r²SCAN run on monoclinic Fe3PdSb8 (P2/m) finished: states at Fermi level with spin-orbit coupling = 0.18 per eV per atom
r²SCAN run on orthorhombic Zr3Pt3ZnAl2 (Amm2) finished: states at Fermi level with spin-orbit coupling = 0.53 per eV per atom, cohesive energy with spin-orbit coupling = 5.61 eV/atom
r²SCAN run on rhombohedral Y8AuSe4S3 (R-3m) finished: states at Fermi level with spin-orbit coupling = 0.50 per eV per atom
r²SCAN run on monoclinic Cu4Au3Ga2 (C2/m) finished: states at Fermi level with spin-orbit coupling = 0.27 per eV per atom
r²SCAN+rVV10 run on monoclinic TaTeS (P21/m) finished: states at Fermi level with spin-orbit coupling = 0.42 per eV per atom
r²SCAN run on rhombohedral La6CoRhPt2 (R3) finished: states at Fermi level with spin-orbit coupling = 0.81 per eV per atom, cohesive energy with spin-orbit coupling = 4.95 eV/atom
r²SCAN run on ZrPt5Si (P4/mmm) finished: states at Fermi level with spin-orbit coupling = 0.17 per eV per atom, cohesive energy with spin-orbit coupling = 6.11 eV/atom
r²SCAN run on tetragonal Ca2Au4Ga3Sb (P-4m2) finished: states at Fermi level with spin-orbit coupling = 0.44 per eV per atom